| Compound | Space group | System | expt. | Theory | Remark | Result |
|---|---|---|---|---|---|---|
| Li7Pr2C | C2/m | - | - | r²SCAN+rVV10 | 4f moments left out | net magnetization 0.00 Bohr magnetons per atom |
| holmium tetraboride (HoB4) | #127 | - | density 6.87 g/cm³ (X-ray lattice parameters) | DFT (PBE) | - | calculated density 6.88 g/cm3; energy above the convex hull of competing phases -121 meV atom⁻¹; D(EF) 0.10 per eV per atom |
| Pd4Co2Si3 | Amm2 | spins alternating (010) planes | - | DFT (r2SCAN) | - | density of electronic states g(E) within roughly 0.2 eV on either side of the Fermi level 0.597 states/eV per atom; highest spin magnetic moment among all atomic sites 0.866 μB |
| Ruddlesden-Popper barium orthostannate | #139 | +1.6% uniaxial strain along [001] | - | PET-OMat-S (machine-learned potential) | - | isotropic average of the lattice thermal conductivity tensor at 300 K 3.591 W/m-K; κ_lat ⊥ c at 300 K 4.301 W/m-K; lattice thermal conductivity parallel to c (300 K) 2.171 W/m-K; average κL at 300 K (isotopically pure) 3.604 W/m-K |
| Ba2Fe3NiAs4 | #72 | - | - | DFT (r2SCAN) | - | calculated energy band gap 0.00 eV |
| sulvanite-type Cu3NbTe4 | P-43m | - | - | r²SCANh | - | net magnetization 0.00 Bohr magnetons per atom |
| InAl2Sb3 | I-4m2 | - | - | DFT (PBEsol) | - | volume per atom 31.0 A^3/atom |
| TaVC | #156 | - | - | DFT (r2SCAN) | - | net magnetization 0.00 Bohr magnetons per atom |
| TiMoN2 | #44 | - | - | DFT (PBEsol) | - | volume per atom 9.6 A^3/atom |
| V2TlS2 | #139 | - | - | DFT (PBEsol) | without LO-TO splitting | highest-frequency Γ mode without LO–TO splitting 434 cm-1 |
| CsBeBN2 | #26 | - | - | r²SCAN+rVV10 | - | net magnetization 0.00 Bohr magnetons per atom |
| PbBeF6 | #14 | - | - | DFT (r2SCAN) | - | calculated density 4.53 g/cm3; energy above the convex hull of competing phases 67 meV atom⁻¹; E_coh 4.02 eV atom⁻¹ |
| Eu3SiO5 | #130 | - | - | DFT (r2SCAN) | - | calculated lowest direct bandgap 0.39 eV |
| NaAuO2 | C2/m | - | - | hybrid DFT (HSE06) | - | calculated energy band gap 3.06 eV |
| Rh2Pt7B | R3m | - | - | DFT (r2SCAN) | - | net magnetization 0.14 Bohr magnetons per atom |
| RbCoGe2O6 | #15 | - | - | r²SCAN+rVV10 | - | shear modulus G 44 GPa; E 114 GPa |
| YTaS4 | #13 | - | - | PET-OMAD-S (machine-learned potential) | - | volume per atom 21.1 A^3/atom |
| Mg2AuIn2 | #65 | - | - | DFT (PBE) | - | calculated energy band gap 0.00 eV |
| SrPb3Se4 | Pm-3m | - | - | PET-OMAD-S (machine-learned potential) | - | volume per atom 28.8 A^3/atom |
| RbSb2O5F | #109 | temperature: 1200 | - | PET-MAD, by classical dynamics at 300 K | - | linear thermal expansivity at 300 K by molecular dynamics using a universal machine-learned force field 9.0 ppm/K |
| ZrMn2Ge2 | I4/mmm | - | - | DFT (r2SCAN) | - | calculated density 7.35 g/cm3; energy above the convex hull of competing phases 69 meV atom⁻¹; E_coh 4.40 eV atom⁻¹; D(EF) 0.47 per eV per atom |
| AlCu | P63/mmc | - | - | vdW-DF-cx | - | density of electronic states g(E) within roughly 0.2 eV on either side of the Fermi level 0.245 states/eV per atom; ⟨vF⟩ 7.881 10⁵ m/s |
| CoMnP2O7 | #5 | - | - | DFT (r2SCAN) | - | largest atomic magnetic moment 4.21 μB; net magnetization 0.00 T; energy of the lowest non-ferromagnetic order relative to the ferromagnetic state -5 meV per magnetic atom |
| KPt2B2 | I4/mmm | - | - | DFT (r2SCAN) | - | calculated density 8.00 g/cm3; E_coh 5.03 eV atom⁻¹; D(EF) 0.52 per eV per atom |